Cr3Ge [P63/mmc] by optB86b-vdW -> formation energy 0.05 eV per atom
Ga3As2Sb [Cmc21], (110) surface, 12.1 Å film by HSE06 -> calculated band gap 1.55 eV
Sr2ZnN2 [I4/mmm], Li on Zn's site, in the growth that favours it most by r2SCAN with HSE06 band edges -> formation energy with Fermi level in mid gap 1.00 eV
Y₄IrTe [Pnma] by r2SCAN -> formation energy -0.92 eV per atom
Ca₄AuBi₂ [R3̄m] by r2SCAN+rVV10 -> colour CIELAB (L*) 69, colour CIELAB (a*) -2, colour CIELAB (b*) -15, colour CIELAB (C*) 15
RaCa₂Y₆O₁₂ [P6̄] by r2SCAN -> volume 14.7 Å³ per atom
Au₂BiSb₂ [R3̄m] by r2SCAN+rVV10 -> field gradient Vzz (Bi) 39.4 ×10²¹ V/m², field gradient's asymmetry (Bi) 0.00, quadrupole coupling size (Bi) 402 MHz, highest NQR line (Bi) 67.0 MHz, field gradient Vzz (Sb) 12.5 ×10²¹ V/m², field gradient's asymmetry (Sb) 0.00
PuBr₂Cl₂ [Cmmm] by r2SCAN+rVV10 -> energy above hull 64 meV/atom, cohesive energy 3.66 eV/atom, density 5.03 g/cm³, formation energy with spin-orbit coupling -1.827 eV/atom
SrNiO3 [Pm-3m] by PBEsol+DMFT -> largest lasting moment of a d shell in the paramagnet 0.071 μB, largest instantaneous moment of a d shell 1.208 μB, mass enhancement of the quasiparticles 1.080
NiPSe [P3m1] by r2SCAN+rVV10 -> density of states within about 0.2 eV of the Fermi level 0.364 states/eV per atom, mean Fermi velocity 6.903 10⁵ m/s
Zn₄(P₂S₆)₃ [C2/m], hole transport by HSE06+SOC -> Seebeck coefficient at 600 K (doping 1e+18 per cm³) 662 μV/K, Seebeck coefficient at 600 K (doping 1e+19 per cm³) 464 μV/K, Seebeck coefficient at 600 K (doping 1e+20 per cm³) 267 μV/K, Seebeck coefficient at 600 K (doping 1e+21 per cm³) 78 μV/K
InS [F-43m] by LDA (remark: doubtful: it includes the strain energy of another functional's geometry) -> energy relative to the R-3m structure 317.5 meV/atom
CdAlBiS [R3m] by r2SCAN -> calculated band gap 0.00 eV
Al17O21N3 [P1], interstitial N by HSE06 -> transition level above valence band (+1/0) 2.26 eV, transition level below conduction band (+1/0) 3.61 eV
Ta₂VCo [Immm] by r2SCAN (remark: doubtful) -> magnetic moment 0.03 μB per atom
NdNiAl4 [Cmcm] by r2SCAN -> field gradient Vzz (Ni) 1.55 ×10²¹ V/m², field gradient's asymmetry (Ni) 0.94, quadrupole coupling size (Ni) 6.06 MHz, highest NQR line (Ni) 3.44 MHz
BaNd2NiO5 [Immm] by the RPA on the spins' coupling (on r2SCAN+U's orbitals) -> lead of parallel spins by the RPA -52 meV per magnetic atom, coupling across one anion by the RPA -26.0 meV
Au₂In₂Se₃S [C2] by r2SCAN+rVV10 -> shear modulus 12.1 GPa, Young's modulus 32.1 GPa, Poisson ratio 0.33, density 7.16 g/cm³, hydrostatic bulk modulus 30.0 GPa, universal anisotropy index 2.9
alphaII-vanadium oxyphosphate, Hᵢ defect, growth conditions giving the lowest defect formation energy by r2SCAN+rVV10 with HSE06 band edges (remark: further charges may be stable) -> formation energy with Fermi level in mid gap -0.32 eV
TiTaC₂(1 1 0) surface [P4/mmm], terminated by TiTaC₂ over TiTaC₂ by r2SCAN -> outer atoms move out from slab middle (Ti) -0.11 Å, outer atoms move out from slab middle (C) 0.03 Å, outer atoms move out from slab middle (Ta) -0.12 Å
Sr₂Pd₁₅Bi₂ [R3̄m] by r2SCAN -> reflectance (450 nm) 57 %, reflectance (550 nm) 60 %, reflectance (633 nm) 61 %, reflectance (650 nm) 62 %
YAuLi [Cm] by OFR2 -> density of states within about 0.4 eV of the Fermi level 0.720 states/eV per atom
InP/InGaAs (In content 50%) heterojunction grown on AlP₀.₄₃₇₅Sb₀.₅₆₂₅(001) by HSE06+SOC -> electron barrier from the first layer into the second -0.284 eV, hole barrier from the first layer into the second -0.422 eV, calculated first layer's gap 1.392 eV, calculated second layer's gap 0.686 eV
TeS [P1] by r2SCAN+SOC (remark: The undoped crystal's own electrons and holes change the coefficient by 10 μV/K or more up to 10¹⁸ per cm³ at 900 K, and the second set's often at heavier doping and lower temperature too. Those values hang on the gap, and on giving electrons and holes the same relaxation time. r2SCAN usually makes a gap too narrow. HSE06 gives these bands a gap of 1.33 eV) -> undoped conductivity over relaxation time (best conducting, 600 K) 0.0013 ×10¹⁸ per Ω m s, undoped conductivity over relaxation time (best conducting, 900 K) 0.047 ×10¹⁸ per Ω m s, undoped conductivity over relaxation time (second, 600 K) 0.00082 ×10¹⁸ per Ω m s, undoped conductivity over relaxation time (second, 900 K) 0.032 ×10¹⁸ per Ω m s, undoped conductivity over relaxation time (third, 600 K) 0.00057 ×10¹⁸ per Ω m s, undoped conductivity over relaxation time (third, 900 K) 0.023 ×10¹⁸ per Ω m s